DFT results

* Sr2SnRuO6 (C2/m, #12): LDA (remark: another spin order may be lower) net moment per formula unit 2.01 μB
* NaVWO6 (R3): r2SCAN+rVV10 total spin moment 0.00 μB per formula unit